Calculated properties

r2SCAN+rVV10 predicts that Bi2Se3 (P-3m1) has a mean Bi Bader volume of 24.1 Å3 and a mean Se Bader volume of 33.2 Å3. r2SCAN meta-GGA predicts that Fe₅Pt₄Au (P4/mmm) has a mean Fe Bader volume of 10.3 Å3, a mean Pt Bader volume of 17.8 Å3 and a mean Au Bader volume of 18.5 Å3. r2SCAN meta-GGA gives CuSe₂ (C2/m) a mean Cu Bader volume of 12.7 Å3 and a mean Se Bader volume of 24.4 Å3. r2SCAN meta-GGA gives SrCaZn₂As₃ (C2/m) a mean Sr Bader volume of 19.1 Å3, a mean Ca Bader volume of 14.0 Å3, a mean Zn Bader volume of 15.5 Å3 and a mean As Bader volume of 31.8 Å3.